{"compound": "2H-BaNiO3", "space_group": "P63/mmc", "system": "-1.5% biaxial strain in the (10-10) plane", "method": "PBEsol+DMFT", "largest lasting moment of a d shell in the paramagnet [μB]": 0.035, "largest instantaneous moment of a d shell [μB]": 1.178}
{"compound": "FeS", "space_group": "P6̄m2, No. 187", "method": "PBEsol+DMFT", "remark": "not the ground state", "largest lasting moment of a d shell in the paramagnet [μB]": 1.839, "largest instantaneous moment of a d shell [μB]": 2.391, "mass enhancement of the quasiparticles": 3.806}